DFT (r2SCAN) gives Sr2Pt3Ge (R-3m) an abs(CQ) for Ge of 18.6 MHz and a Ge NQR frequency ν_NQR (highest line) of 3.11 MHz.
DFT (r2SCAN) predicts that Ti5GaGe3 (P63/mcm) has an abs(CQ) for Ga of 9.79 MHz and a Ga NQR frequency ν_NQR (highest line) of 4.90 MHz.
DFT (r2SCAN) gives americium(III) oxychloride (AmOCl) (P4/nmm) an abs(CQ) for Cl of 2.03 MHz and a Cl NQR frequency ν_NQR (highest line) of 1.01 MHz.
DFT (r2SCAN) predicts that TiAu8Al2 (C2/m) has an abs(CQ) for Al of 7.06 MHz and an Al NQR frequency ν_NQR (highest line) of 2.11 MHz.
DFT (r2SCAN) gives La2VIr4Si3 (P-4m2) an abs(CQ) for V of 1.15 MHz and a V NQR frequency ν_NQR (highest line) of 0.239 MHz.
DFT (r2SCAN) predicts that La2CoCu (P21/m) has an abs(CQ) for Cu of 33.0 MHz and a Cu NQR frequency ν_NQR (highest line) of 16.5 MHz.
DFT (r2SCAN) gives Hf2N2S (Immm) an abs(CQ) for N of 0.340 MHz, a N NQR frequency ν_NQR (highest line) of 0.318 MHz, an EFG Vzz (S) of -3.83 ×10²¹ V/m², a quadrupole asymmetry parameter for sulfur of 0.67, an abs(CQ) for S of 6.43 MHz and a S NQR frequency ν_NQR (highest line) of 3.45 MHz.
DFT (r2SCAN) gives LiMgAlH6 (P321) an abs(CQ) for Mg of 1.68 MHz and a Mg NQR frequency ν_NQR (highest line) of 0.503 MHz.
DFT (r2SCAN) predicts that K2Os3NbO12 (C2) has an abs(CQ) for Nb of 31.7 MHz and a Nb NQR frequency ν_NQR (highest line) of 4.86 MHz.
r2SCAN+rVV10 gives KEuPSe4 (P21/m) an abs(CQ) for Eu of 158 MHz, a Eu NQR frequency ν_NQR (highest line) of 44.6 MHz, an EFG Vzz (P) of 0.64 ×10²¹ V/m² and a quadrupole asymmetry parameter for phosphorus of 0.75.
r2SCAN+rVV10 predicts that Rb2CaCdAs2 (P-4m2) has an abs(CQ) for As of 130 MHz and an As NQR frequency ν_NQR (highest line) of 70.5 MHz.
r2SCAN+U gives K4CoO4 (P42/nmc) an abs(CQ) for Co of 0.971 MHz, a Co NQR frequency ν_NQR (highest line) of 0.208 MHz, an EFG Vzz (O) of 4.05 ×10²¹ V/m², a quadrupole asymmetry parameter for oxygen of 0.22, an abs(CQ) for O of 2.51 MHz and an O NQR frequency ν_NQR (highest line) of 0.745 MHz.
DFT (r2SCAN) predicts that Ba2PdZn3Ga4 (P-4m2) has an abs(CQ) for Pd of 162 MHz and a Pd NQR frequency ν_NQR (highest line) of 48.7 MHz.
DFT (r2SCAN) gives CsBeF3 (Pnma) an abs(CQ) for Be of 0.461 MHz and a Be NQR frequency ν_NQR (highest line) of 0.246 MHz.
DFT (r2SCAN) predicts that BaZnGa (C2/m) has an abs(CQ) for Zn of 14.3 MHz, a Zn NQR frequency ν_NQR (highest line) of 4.12 MHz, an EFG Vzz (Ga) of 2.70 ×10²¹ V/m², a quadrupole asymmetry parameter for gallium of 0.54, an abs(CQ) for Ga of 11.2 MHz and a Ga NQR frequency ν_NQR (highest line) of 5.85 MHz.
DFT (r2SCAN) predicts that Co2SbAs (Pmma) has an abs(CQ) for As of 43.1 MHz and an As NQR frequency ν_NQR (highest line) of 21.5 MHz.
DFT (r2SCAN) predicts that MgSO3 (R-3) has an abs(CQ) for S of 37.5 MHz and a S NQR frequency ν_NQR (highest line) of 18.8 MHz.
DFT (r2SCAN) predicts that Hf4SnC2Sb (P-6m2) has an abs(CQ) for Sb of 209 MHz and a Sb NQR frequency ν_NQR (highest line) of 62.7 MHz.
DFT (r2SCAN) gives ZnGa6Al12 (R-3) an abs(CQ) for Ga of 10.4 MHz and a Ga NQR frequency ν_NQR (highest line) of 5.59 MHz.
r2SCAN+rVV10 gives C14H18F6N2O2 (P-1) an abs(CQ) for N of 3.83 MHz and a N NQR frequency ν_NQR (highest line) of 2.97 MHz.
r2SCAN+U gives LiCuRhF6 (C2/c) an abs(CQ) for Cu of 148 MHz, a Cu NQR frequency ν_NQR (highest line) of 76.9 MHz, an EFG Vzz (Rh) of -2.23 ×10²¹ V/m² and a quadrupole asymmetry parameter for rhodium of 0.16.
DFT (r2SCAN) predicts that lanthanum indium oxide (LaInO3) (Imma) has an abs(CQ) for In of 73.1 MHz and an In NQR frequency ν_NQR (highest line) of 11.2 MHz.
DFT (r2SCAN) predicts that Cu6TiMoSe8 (P-42m) has an abs(CQ) for Mo of 1.55 MHz and a Mo NQR frequency ν_NQR (highest line) of 0.464 MHz.
DFT (r2SCAN) gives Mg2ZnSeS2 (Cmc21) an abs(CQ) for S of 5.60 MHz and a S NQR frequency ν_NQR (highest line) of 2.80 MHz.
r2SCAN+rVV10 gives ThTe2Br2 (C2/m) an abs(CQ) for Br of 72.7 MHz and a Br NQR frequency ν_NQR (highest line) of 41.3 MHz.
DFT (r2SCAN) predicts that KVO2(SeO4)·H2O (P21/c) has an abs(CQ) for V of 10.4 MHz, a V NQR frequency ν_NQR (highest line) of 2.05 MHz, an EFG Vzz (Se) of 4.77 ×10²¹ V/m² and a quadrupole asymmetry parameter for selenium of 0.93.
DFT (r2SCAN) gives Co4Cu (I4/m) an abs(CQ) for Cu of 5.05 MHz and a Cu NQR frequency ν_NQR (highest line) of 2.53 MHz.
DFT (r2SCAN) predicts that Hf3Ni2Zn3 (P-62m) has an abs(CQ) for Ni of 18.2 MHz, a Ni NQR frequency ν_NQR (highest line) of 9.09 MHz, an EFG Vzz (Zn) of -4.23 ×10²¹ V/m², a quadrupole asymmetry parameter for zinc of 0.98, an abs(CQ) for Zn of 12.5 MHz and a Zn NQR frequency ν_NQR (highest line) of 3.31 MHz.
DFT (r2SCAN) gives Ca2MgSn (P4/mmm) an abs(CQ) for Mg of 6.05 MHz, a Mg NQR frequency ν_NQR (highest line) of 1.81 MHz, an EFG Vzz (Sn) of -3.70 ×10²¹ V/m² and a quadrupole asymmetry parameter for tin of 0.00.
r2SCAN+rVV10 gives Cs2CaYbAs2 (P-4m2) an abs(CQ) for Ca of 2.36 MHz, a Ca NQR frequency ν_NQR (highest line) of 0.506 MHz, an EFG Vzz (As) of 2.89 ×10²¹ V/m², a quadrupole asymmetry parameter for arsenic of 0.08, an abs(CQ) for As of 21.8 MHz and an As NQR frequency ν_NQR (highest line) of 10.9 MHz.
DFT (r2SCAN) gives RbAg2VO4 (I-42m) an abs(CQ) for O of 2.16 MHz and an O NQR frequency ν_NQR (highest line) of 0.617 MHz.
DFT (r2SCAN) predicts that Pd3In2As (Cmcm) has an abs(CQ) for As of 80.1 MHz and an As NQR frequency ν_NQR (highest line) of 40.2 MHz.